DFT results

crystal & space group & theory & result \\
\hline
Ba3O9SnZr2 & P-3m1, No. 164 & rigid-ion Morse (force field) & cell volume 217.9 Å³; number of formula units Z 1 \\
AuPtScZn & F-43m, No. 216 & HSE06 & unit cell volume (Z = 4) 268.5 Å³; volume per atom 16.78 Å³ \\